Calculated properties

At the r2SCAN level, Ti2Mn3Al intermetallic (P63/mmc, #194) shows a magnetic moment of 0.00 μB/atom.

At the r2SCAN with HSE06 band edges level, the point defect Ti(Mg) in ordered inverse spinel TiMg2O4 (4a site, fractional coordinates 0, 0.25, 0, growth limit where the defect forms most readily) shows a formation energy with Fermi level at valence band top (charge +2) of -7.86 eV, a formation energy with Fermi level at valence band top (charge +1) of -4.07 eV and a formation energy with Fermi level at valence band top (charge -1) of 4.74 eV.

According to r2SCAN, Ba3Rh2In4 intermetallic (C2/m, #12) has an elastic constant (C11) of 42.9 GPa, an elastic constant (C12) of 34.8 GPa, an elastic constant (C13) of 25.5 GPa, an elastic constant (C22) of 73.8 GPa, an elastic constant (C23) of 27.8 GPa and an elastic constant (C33) of 63.9 GPa.

At the MACE-MPA-0 (machine-learned potential) level, Ta4Pd3Pt intermetallic (Fmm2, #42) shows a bulk modulus of 210 GPa.